Crystal  Symmetry  System  Method  Surface electron affinity [eV]
K3As (potassium arsenide)  P6_3/mmc, No. 194  (10-11) facet, K-terminated, with 2 K beneath, from the bulk band edges  HSE06 hybrid DFT  1.45